DFT results

* Ag2GaAlTe4 in #82, vacancy on the aluminum sublattice (VAl), in the growth regime where the defect forms most readily: r²SCAN+rVV10 with HSE06 band edges (remark: further charges may be stable) formation energy with Fermi level at valence band top (charge +3) 2.44 eV, formation energy with Fermi level at valence band top (charge +2) 2.28 eV, formation energy with Fermi level at valence band top (charge -2) 2.61 eV, formation energy with Fermi level at valence band top (charge -3) 3.72 eV
* C8H20I4N2Pb in P21/c: r²SCAN+rVV10 hole density of states mass 0.76 m_e, effective density of valence states at 300 K 1.7e+19 per cm³, distance to the next valence band 0.49 eV